Calculated properties

| formula | space group | system | method | remark | result |
|---|---|---|---|---|---|
| ZnSe | - | Mg migration by the interstitial mechanism, zinc-blende, charge +2 | HSE06 hybrid DFT | this method missed its lab check | migration barrier (in all three dimensions) 0.81 eV |
| Al$_4$SiGe$_3$P$_4$ | Cm | -2% biaxial strain parallel to (001) | r2SCAN meta-GGA | doubtful | mean electronic relative permittivity 9.543; long-wavelength refractive index (mean over directions) 3.089 |
| CsAuF$_4$ | Immm | - | r2SCAN meta-GGA | - | mean longitudinal polar phonon 19 meV |
| KTaF$_6$ | R-3m | - | PET-MAD-S 1.6+D3(BJ) (machine-learned potential) | - | energy of formation -3.5 eV/atom |
| RaInP | Pnma | - | r2SCAN+rVV10 | - | states at Fermi level with spin-orbit coupling 0.03 per eV per atom |
| Ta$_2$FeRh | P4/mmm | - | r2SCAN meta-GGA | - | plasma frequency 4.15 eV; rms Fermi velocity 3.14 ×10⁵ m/s; resistivity times mean free path 10.1 ×10⁻¹⁶ Ω m²; lowest plasma frequency 2.52 eV; highest plasma frequency 4.76 eV; resistivity times mean free path along best axis 7.72 ×10⁻¹⁶ Ω m² |
| La$_3$Ag$_3$In | P-1 | neutral lanthanum interstitial, 28-atom supercell, referenced to the pure elements | HSE06 hybrid DFT | doubtful: it includes the strain energy of another functional's geometry | defect formation energy 0.9 eV |
| C$_{12}$H$_{17}$ClFNO | P2$_1$ | - | r2SCAN+rVV10 | - | field gradient Vzz (O) -16.6 ×10²¹ V/m²; field gradient's asymmetry (O) 0.94; quadrupole coupling size (O) 10.2 MHz; highest NQR line (O) 2.74 MHz; field gradient Vzz (N) 1.95 ×10²¹ V/m²; field gradient's asymmetry (N) 0.93 |
| Ni2ScRuO6 | R3 | - | r2SCAN+U | - | net moment 0.1 μB/atom |
| Tl$_2$AsF$_5$ | Cmcm | - | r2SCAN+rVV10 | - | mean Bader basin volume (Tl) 26.5 Å³; mean Bader basin volume (As) 14.2 Å³; mean Bader basin volume (F) 13.8 Å³ |
| AgSb$_2$Te$_4$ | R-3m | two-dimensional crystal, 1-layer | r2SCAN+D3(BJ) | - | cleavage energy 0.4 J/m2 |
| Sr$_3$Mg$_2$As$_4$ | C2/m | - | HSE06 hybrid DFT | - | calculated least direct gap 0.09 eV; calculated band gap with spin-orbit coupling 0.00 eV |
| KSbO$_3$/Sr$_x$Ca$_{1-x}$TiO$_3$ (x = 0.5) heterojunction on a (001) Sr$_{0.5}$Ca$_{0.5}$TiO$_3$ substrate | - | - | a dielectric-dependent hybrid + SOC | this method failed a lab check: barrier for electrons | electron barrier from the first layer into the second 2.608 eV |
| Pr$_5$B$_2$C$_5$ | P4/ncc | (101) facet, terminated by C over 2 Pr | r2SCAN meta-GGA | - | surface energy 1.2 J/m2 |
| Mg$_4$Al$_5$ | P6$_3$/mmc | - | r2SCAN meta-GGA | - | resistivity times mean free path along worst axis 17.7 ×10⁻¹⁶ Ω m² |
| VPd3Au2 | Cmmm | - | r2SCAN meta-GGA | - | field gradient Vzz (V) 2.80 ×10²¹ V/m²; field gradient's asymmetry (V) 0.02; quadrupole coupling size (V) 3.52 MHz; highest NQR line (V) 0.754 MHz |
| HfTi$_5$Fe$_6$ | Cmmm | - | r2SCAN meta-GGA | - | elastic constant (C11) 341 GPa; elastic constant (C12) 162 GPa; elastic constant (C13) 97.7 GPa; elastic constant (C22) 342 GPa; elastic constant (C23) 96.3 GPa; elastic constant (C33) 409 GPa |
| MgSeO$_4$ | Cmcm | - | GW (G0W0 from r2SCAN) | - | calculated least direct gap 6.99 eV; quasiparticle weight at valence top 0.79; quasiparticle weight at conduction bottom 0.85; calculated band gap with spin-orbit coupling 6.87 eV; calculated least direct gap with spin-orbit coupling 6.99 eV |
| Sc$_3$IrAu$_2$ | P4/mmm | - | r2SCAN meta-GGA | - | width of hyperbolic range 0.00 eV; mean interband ε2 from 800 to 2500 nm 27 |
| CaMgNiF6 | P-31c | at 600 K | r2SCAN+U | - | lattice thermal conductivity 3.7 W/(m K); isotopically pure lattice thermal conductivity 3.7 W/(m K); lattice thermal conductivity in 100 nm grains 3.1 W/(m K); lattice thermal diffusivity 1.2 mm²/s; isochoric heat capacity 3.14 MJ/(m³ K); heat capacity weighted anharmonic linewidth percent of frequency 4.0 |
| ScAgNiGa | P-3m1 | - | HSE06 hybrid DFT | doubtful: it includes the strain energy of another functional's geometry | energy of formation -0.4 eV/atom |
| La$_2$Ni$_2$In | P4/mbm | - | r2SCAN meta-GGA | - | width of hyperbolic range 0.00 eV; mean interband ε2 from 800 to 2500 nm 41 |
| Ti$_2$Pd$_3$In | P-3m1 | - | r2SCAN meta-GGA | - | colour CIELAB (L*) 72; colour CIELAB (a*) 3; colour CIELAB (b*) 2; colour CIELAB (C*) 3 |
| Ge | - | substitutional gallium impurity paired with a substitutional tin impurity | HSE06 hybrid DFT | - | binding energy (positive if they attract) (Ga_Ge(-1) + Sn_Ge(0) → Ga_Ge–Sn_Ge(-1)) -0.08 eV |
| Sc$_5$Mg$_4$Rh | P4/mmm | - | r2SCAN meta-GGA | - | absorption of a small sphere in water (400 to 700 nm) 24 μm²/μm³; absorption of a small sphere in water (700 to 1350 nm) 7.4 μm²/μm³ |
| trigonal Na2ThF6 | P321, No. 150 | - | r2SCAN meta-GGA | signs depend on the cell's orientation | Pockels coefficient (r11) 0.84 pm/V; Pockels coefficient (r41) 0.15 pm/V |
| ML h-BN on a WSi$_2$(110) electrode | - | - | r2SCAN+rVV10 | - | unrelaxed work of separation 0.364 J/m²; spacing 3.57 Å; work function of the contact 4.362 eV; change of vacuum level on adding the sheet -0.539 eV |
| Ba5In | P4/mmm | -1% uniaxial strain along [100] | r2SCAN meta-GGA | - | calculated band gap 0.0 eV |
| Sc$_2$Hf$_3$Zr | C2/c | - | r2SCAN meta-GGA | - | field gradient Vzz (Sc) 1.59 ×10²¹ V/m²; field gradient's asymmetry (Sc) 0.61; quadrupole coupling size (Sc) 8.48 MHz; highest NQR line (Sc) 1.75 MHz; field gradient Vzz (Zr) 6.69 ×10²¹ V/m²; field gradient's asymmetry (Zr) 0.05 |
| Ba$_3$AlSn$_2$O$_9$ | P-3m1 | - | r2SCAN meta-GGA | - | mean field temperature 119 K; Curie Weiss temperature 119 K; magnon bandwidth 553 meV |
| Fe2AlGe | P4/mmm | - | r2SCAN meta-GGA | - | electrons per atom (filled shells, Fe 3d) 7.0; band centre from the Fermi level (filled shells, Fe 3d) -2.12 eV; electrons per atom (filled shells, Al 3p) 2.3; band centre from the Fermi level (filled shells, Al 3p) -4.28 eV; electrons per atom (filled shells, Ge 4s) 1.3; band centre from the Fermi level (filled shells, Ge 4s) -9.91 eV |
| alpha-Al$_2$O$_3$ | R-3c | magnesium-on-aluminum substitution paired with a nitrogen-on-oxygen substitution | HSE06 hybrid DFT | Mg_Al–N_O(+4) can rearrange into a lower defect; Mg_Al–N_O(+4) may not be converged; shallow levels aren't counted | highest stable charge 4 e |